Computed values

With a dielectric-dependent hybrid + spin-orbit coupling, we obtain for the KSbO₃/KTaₓSb₁₋ₓO₃ (x = 0.5) interface, strained to SrTiO₃ (001) (remark: this method failed a lab check: barrier for electrons) an electron barrier from the first layer into the second of 3.855 eV.